Simulation summary

## K4NaPu3O12 (Im-3m)
r²SCAN results
electron density of states mass: 1.4 m_e
effective density of conduction states at 300 K: 4.3e+19 per cm³
distance to the next conduction band of its spin: 0.49 eV
distance to the conduction bottom of the other spin: 0.33 eV
hole mass: 5.4 m_e
hole density of states mass: 3.7 m_e

## Pt3FeO8 (P63mc, no. 186)
r²SCAN results
vibrational free energy (50 K): 73 meV/atom
vibrational free energy (100 K): 71 meV/atom
vibrational free energy (200 K): 64 meV/atom
vibrational free energy (298 K): 50 meV/atom
vibrational free energy (600 K): -28 meV/atom
vibrational free energy (1000 K): -187 meV/atom

## SnTiO4 (Cm, no. 8), V(O) defect, at (0.12, 0, 0.78) on Wyckoff site 2a, growth optimized to form this defect
r2SCAN with HSE06 band edges results
remark: further charges may be stable
formation energy with Fermi level at valence band top (charge +2): -4.00 eV
formation energy with Fermi level at valence band top (charge +1): -0.81 eV

## AgCs6Cl5 (C2/m, no. 12)
r2SCAN+rVV10 results
mean electron mass: 1.40 m_e